Sc3AsSe2 (space group No. 15) | DFT-r2SCAN | mass density: 4.98 g/cm^3 | decomposition energy (negative if stable): 5 meV/atom | cohesive energy: 5.11 eV atom⁻¹ | DOS at the Fermi level: 0.48 per eV per atom
LaYZn2As2O2 (space group P4mm), N on O's site, in the growth that favours it most | r2SCAN with HSE06 band edges | formation energy at the VBM for charge state 0: 1.22 eV
HfTi2Pt4Sb4(110) slab (space group No. 121), Pt termination above Ti2Sb2 | DFT-r2SCAN | work function: 4.3 eV
PbPdP2O7 (space group No. 62) | DFT-r2SCAN | DOS effective mass md* of the conduction band: 5.1 m0 | conduction-band effective DOS at 300 K: 2.9e+20 cm⁻³ | spacing of the two lowest CBs: 0.00 eV | mh*: 1.0 m0 | hole DOS effective mass: 5.6 m0 | effective valence band density of states (300 K): 3.4e+20 cm⁻³